ordered MoSe<sub>1.5</sub>S<sub>0.5</sub> (P3m1), missing sulfur atom by r2SCAN+rVV10 with HSE06 band edges → unpaired electrons (charge 0) 0.00, unpaired electrons (charge -1) 1
Ca4HgO5 (R-3m), temperature: 300 by Boltzmann equation in PET-MAD, on a structure that the potential relaxed and DFT didn't → mean lattice thermal conductivity at 300 K by the Boltzmann equation in a learned potential 8.04 W/(m K), lattice thermal conductivity in its best direction at 300 K by the Boltzmann equation in a learned potential 9.92 W/(m K), lattice thermal conductivity in its worst direction at 300 K by the Boltzmann equation in a learned potential 4.30 W/(m K), ratio of the best direction's lattice thermal conductivity to the worst's at 300 K by the Boltzmann equation in a learned potential 2.31, mean lattice thermal conductivity with one isotope of each element at 300 K by the Boltzmann equation in a learned potential 8.19 W/(m K), mean width of the phonons, as a share of their frequency, at 300 K by the Boltzmann equation in a learned potential 2.01 %
CaZrNi<sub>10</sub> (Pmmm) by r²SCAN → resistivity times mean free path along worst axis 15.3 ×10⁻¹⁶ Ω m², spin polarisation of current 9 %
MoSSe on ZrS2 by HSE06 with r2SCAN's spin-orbit shift → theoretical lower sheet's gap 1.981 eV, theoretical upper sheet's gap 1.938 eV
Bi<sub>2</sub>(SeO<sub>3</sub>)<sub>3</sub> (P2<sub>1</sub>/c) by derived from HSE06, and from the study of self-trapping (r2SCAN, with the carrier's self-interaction removed), with any spin-orbit correction → theoretical band gap, with any spin-orbit shift, less the depth of the self-trapped electron's level 0.69 eV
NbCu<sub>3</sub> (P4/mmm) by GGA-PBEsol → bulk modulus 170 GPa
NiCo<sub>2</sub>F<sub>6</sub> (P4<sub>2</sub>/mnm) by r2SCAN+U → mean on site force constant (Ni) 232 N/m, mean on site force constant (Co) 212 N/m, mean on site force constant (F) 122 N/m
ScMg<sub>5</sub>Pd<sub>2</sub> (Immm) by r²SCAN → plasma frequency 4.99 eV, rms Fermi velocity 6.07 ×10⁵ m/s, resistivity times mean free path 12.8 ×10⁻¹⁶ Ω m², lowest plasma frequency 4.96 eV, highest plasma frequency 5.03 eV, resistivity times mean free path along best axis 12.8 ×10⁻¹⁶ Ω m²
Y<sub>3</sub>NiSe<sub>2</sub> (Immm) by r²SCAN → plasma frequency 1.67 eV, rms Fermi velocity 2.24 ×10⁵ m/s, resistivity times mean free path 45.2 ×10⁻¹⁶ Ω m², lowest plasma frequency 0.92 eV, highest plasma frequency 2.02 eV, resistivity times mean free path along best axis 27.6 ×10⁻¹⁶ Ω m²
MoAs<sub>2</sub> (C2/m) by r²SCAN → plasma frequency 2.79 eV, rms Fermi velocity 4.01 ×10⁵ m/s, resistivity times mean free path 27.0 ×10⁻¹⁶ Ω m², lowest plasma frequency 1.91 eV, highest plasma frequency 3.78 eV, resistivity times mean free path along best axis 16.0 ×10⁻¹⁶ Ω m²
ScRhCoSi<sub>2</sub>(100) slab (I-4m2), 5.8 Å thick by GGA-PBEsol → density of states within about 0.2 eV of the Fermi level 0.625 states/eV per atom
BaZn<sub>2</sub> (C2/c) by r²SCAN → superconducting gap 0.31 meV, gap spread 42 %, London penetration depth 73 nm, coherence length 190 nm, Sommerfeld coefficient with phonon enhancement 6.2 mJ/(K² mol of formula units), states of both spins at Fermi level 0.50 per eV per atom
Zn<sub>2</sub>NBr (Pna2<sub>1</sub>), holes in the valence band by r2SCAN + spin-orbit coupling → Seebeck coefficient at 300 K (doping 1e+18 per cm³) 658 μV/K, Seebeck coefficient at 300 K (doping 1e+19 per cm³) 460 μV/K, Seebeck coefficient at 300 K (doping 1e+20 per cm³) 270 μV/K, Seebeck coefficient at 300 K (doping 1e+21 per cm³) 110 μV/K
Gd2S2Te (P-3m1) by SOGGA → energy of formation -1.88 eV per atom
TaV<sub>2</sub>MoO<sub>6</sub> (R3), -1.6% (0001) biaxial strain by LDA → density of states within about 0.2 eV of the Fermi level 0.446 states/eV per atom, spin polarisation near the Fermi level 67.72 %, largest spin moment on one atom 1.395 μB
Cu<sub>5</sub>InSi (P4/mmm) by r²SCAN → nearest neighbours (Cu–Si) 2.36 Å, nearest neighbours (Cu–Cu) 2.58 Å, nearest neighbours (Cu–In) 2.68 Å
KLaSiS4 (P21) by r²SCAN → volume 26.3 Å³ per atom
SbSeCl<sub>9</sub> (P2<sub>1</sub>/m) by r2SCAN+rVV10 → nearest neighbours (Se–Cl) 2.16 Å, nearest neighbours (Sb–Cl) 2.34 Å
Lu<sub>6</sub>TaO<sub>12</sub> (R-3) by PET-OMat-S (machine-learned potential) → volume 12.8 Å³ per atom
C<sub>7</sub>H<sub>4</sub>O<sub>2</sub>ClF (P-1) by r2SCAN+rVV10 → mean Bader basin volume (C) 9.1 Å³, mean Bader basin volume (H) 4.6 Å³, mean Bader basin volume (O) 16.2 Å³, mean Bader basin volume (Cl) 27.9 Å³, mean Bader basin volume (F) 15.4 Å³
C<sub>6</sub>H<sub>8</sub>N<sub>2</sub>O<sub>2</sub>S (P-1) by r2SCAN+rVV10 → mean Bader basin volume (C) 7.5 Å³, mean Bader basin volume (H) 5.5 Å³, mean Bader basin volume (O) 17.9 Å³, mean Bader basin volume (N) 12.6 Å³, mean Bader basin volume (S) 30.0 Å³
GdAl<sub>22</sub>O<sub>34</sub> (P-1) by HSE → theoretical band gap 1.49 eV
HfMoAl<sub>6</sub> (P4/mmm) by r²SCAN → theoretical band gap with spin-orbit coupling 0.00 eV
Ag<sub>2</sub>BiO<sub>4</sub> (I4<sub>1</sub>/a) by r²SCAN → density 8.72 g/cm³, cohesive energy 3.32 eV/atom, states at Fermi level 0.54 per eV per atom